* AgAuI2 (I-42d): r2SCAN+rVV10 unit cell volume (16 atoms) 539.8 Å³
* CoIrZr2 (R-3m): DFT-PBEsol unit cell volume (hexagonal axes, Z = 3) 199.9 Å³
* Mg7Tm (I4/mmm): DFT-r2SCAN conventional cell volume (Z = 2) 377.4 Å³, volume per atom 23.59 Å³
* Ga2Mo3O12 (Pbcn): DFT-HSE06 volume of the conventional unit cell (68 atoms) 1103 Å³
* GaN2Sc (P4/mmm): DFT-PBEsol volume of the unit cell 41.75 Å³, number of formula units Z 1, volume per atom 10.44 Å³
* zinc-blende MgSe (F-43m): DFT-PBEsol unit-cell volume 209.2 Å³, number of formula units Z 4, volume per atom 26.15 Å³
* InN3ScY (Imm2): DFT-HSE06 cell volume V 153.7 Å³, number of formula units Z 2
* In2Li2Se6Si (Cc): r2SCAN0 cell volume 1125 Å³, number of atoms in the cell 44
* double hexagonal close-packed Ce: DFT-r2SCAN cell volume V 103.3 Å³, number of atoms in the cell 4
* BiCs10Cu4LiNb4Te20 (C2): r2SCAN+rVV10 unit cell volume (Z = 2) 3135 Å³
* F2Xe (I4/mmm): DFT (LDA) conventional cell volume 109.9 Å³, number of formula units Z 2, volume per atom 18.31 Å³
* Ga3Si2Sr2 (C2/m): DFT-r2SCAN unit cell volume (14 atoms) 327.3 Å³, volume per atom 23.38 Å³
* Cl6In2TlY (P21/c): r2SCAN+rVV10 unit cell volume (Z = 2) 602.4 Å³
* AlMo8 (I4/mmm): DFT-HSE06 conventional cell volume (Z = 2) 275.2 Å³, volume per atom 15.29 Å³
* Cs3GeSe3 (C2/m): r2SCAN+rVV10 unit cell volume 1067 Å³, number of formula units Z 4
* AgLaO4Ru (P21/c): DFT-r2SCAN cell volume 380.0 Å³, number of atoms in the cell 28
* Ba2GaNbO6 (Fm-3m): PET-MAD-S 1.6 (machine-learned potential) unit cell volume (40 atoms) 525.7 Å³
* zinc-blende CdS (F-43m): r2SCANh cell volume 202.3 Å³, number of formula units Z 4, volume per atom 25.29 Å³
* Al31Bi16IrSb16 (C2): r2SCAN+rVV10 conventional cell volume (128 atoms) 3884 Å³
* AsBeFSr (P4/nmm): DFT-r2SCAN unit cell volume (8 atoms) 138.6 Å³
* ZrTiO4 (Cmmm): PET-OMAD-S (machine-learned potential) unit cell volume 138.0 Å³, number of atoms in the cell 12
* GeSi3Sn4 (P3m1): GFN1-xTB (tight binding) volume of the conventional unit cell (8 atoms) 220.4 Å³, volume per atom 27.55 Å³
* Pd4Sb4Ti3 (I-42m): DFT-r2SCAN unit cell volume 464.6 Å³, number of formula units Z 2
* Fe5MnO8 (C2/m): r2SCAN+U cell volume 303.5 Å³, number of formula units Z 2
* Sb4Tb2Zn (P-4m2): r2SCAN+rVV10 volume of the unit cell 181.9 Å³, number of formula units Z 1
* Li4Ag2BiSb (P-4m2): MACE-MPA-0 (machine-learned potential) unit cell volume 152.4 Å³, number of atoms in the cell 8
* ZnTiN2 (P3m1): DFT-HSE06 cell volume (4 atoms) 42.16 Å³
* CaCuSnO4 (I4mm): MACE-MPA-0 (machine-learned potential) cell volume V 170.6 Å³, number of atoms in the cell 14
* GeHf2O8Zr (Pmm2): DFT-PBE unit cell volume 134.3 Å³, number of formula units Z 1, volume per atom 11.19 Å³
* AgTe (Pnma): r2SCAN-L cell volume (32 atoms) 869.4 Å³
* PdAg2Zn2 (R-3m): r2SCAN+SOC unit cell volume (hexagonal axes) 228.8 Å³, number of formula units Z 3
* PbSSe2Zn2 (P-3m1): DFT-PBEsol unit cell volume 122.4 Å³, number of formula units Z 1